| crystal | space group | case | functional | remark | result | expt. |
|---|---|---|---|---|---|---|
| 3C-SiC | F-43m | +1.5% biaxial strain in the (110) plane | DFT (PBE) | - | hole conductivity effective mass (directional harmonic mean) 0.501 m₀ | unstrained SiC (3C, F-43m): hole mass 0.45 m_e |
| paraelectric LiNbO₃ | - | - | r2SCAN meta-GGA | - | hole conductivity effective mass (directional harmonic mean) 1.776 m₀ | - |
| cubic AlAs | - | uniaxial [111] strain of -2% | DFT (PBEsol) | - | hole conductivity effective mass (directional harmonic mean) 0.237 m₀; elastic strain energy 3.640 meV/atom; applied uniaxial stress (σ > 0 for tension) -2.497 GPa | - |
| wurtzite BN | - | biaxially strained by +1.6% in the (112̄0) plane | DFT (PBE) | - | hole conductivity effective mass (directional harmonic mean) 0.686 m₀ | - |
| strontium titanium tin oxide Sr₂TiSnO₆ | I4/m | with the lattice vectors of Sr₂HfSnO₆ | DFT (PBE) | doubtful | hole conductivity effective mass (directional harmonic mean) 1.772 m₀ | - |
| wurtzite BP | - | biaxially strained by +1.6% in the (112̄0) plane | DFT-LDA | - | hole conductivity effective mass (directional harmonic mean) 0.364 m₀ | - |
| alpha-Zr₂N₂S | - | - | DFT (PBEsol) | - | hole conductivity effective mass (directional harmonic mean) 0.413 m₀; G_H 84.44 GPa; VRH Young's modulus 217.4 GPa; c11 288.2 GPa; c12 146.9 GPa | - |
| rhombohedral WS₂ | - | 2D sheet, 2-layer slab | vdW-DF | - | hole conductivity effective mass (directional harmonic mean) 1.025 m₀ | - |